Computed values

When NiPdSi [P-62m] is calculated with r2SCAN, the conventional cell volume (Z = 3) is 111.9 Å³.

When tetragonal Co4 Ge3 Ti1 [#123] is calculated with r2SCAN, the cell volume V is 97.28 Å³ and the number of formula units Z is 1.